| Compound | Symmetry | Functional | Lattice mismatch strain on Si(001) (best symmetry-preserving match) [%] | Minimum coincidence cell area A_min on Si(001) (misfit ≤ 2%) [Å²] | ε_misfit for the best simple lattice match to Si(001) without symmetry breaking [%] | ε_misfit on Si(001) (best simple lattice match) [%] |
|---|---|---|---|---|---|---|
| BeGa5SiBAs8 | P-42m | DFT-r2SCAN | 0.4 | 30 | 0.4 | 0.4 |